Computed values

- Ga4SnSe7 (Pc): r²SCAN0 volume of the unit cell (Z = 2) 644.2 Å³
- Al5N2P3 (Imm2): DFT-r2SCAN volume of the unit cell 315.3 Å³, number of atoms in the cell 20, volume per atom 15.76 Å³
- TiAu4 (I4/m): DFT-HSE06 volume of the unit cell 169.0 Å³, number of formula units Z 2, volume per atom 16.90 Å³
- scandium orthoaluminate (R32): SevenNet-l3i5 (machine-learned potential) volume of the unit cell (hexagonal axes, Z = 6) 310.2 Å³